DFT results

r2SCAN + SOC run on rhombohedral CdS in R3m finished: undoped a-axis Seebeck coefficient at 900 K = -651 uV/K, intrinsic Seebeck coefficient along the c axis at 900 K = -693 uV/K
a dielectric-dependent hybrid + SOC run on junction between Sr₀.₅Pb₀.₅TiO₃ and SrTiO₃, pseudomorphic on NaTaO₃(001) finished: E_v(first layer) - E_v(second layer) = 0.965 eV, calculated E_g(first layer) = 2.468 eV, calculated E_g(second layer) = 3.488 eV